Calculated properties

Ba2ScBiN6 (barium scandium bismuth nitride) [P4/mmm]
functional: r2SCAN+SOC
conventional cell volume (Z = 1): 161.3 Å³

SbAsO3 [P2_1/c]
functional: DFT (r2SCAN)
conventional cell volume (20 atoms): 336.6 Å³
volume per atom: 16.83 Å³

rock-salt LaS [Fm-3m]
functional: DFT (r2SCAN)
conventional cell volume (Z = 4): 204.0 Å³
volume per atom: 25.50 Å³

Pd-Cu compound PdCu3 [Cmcm]
functional: PET-OMat-S (machine-learned potential)
conventional cell volume: 205.3 Å³
number of formula units Z: 4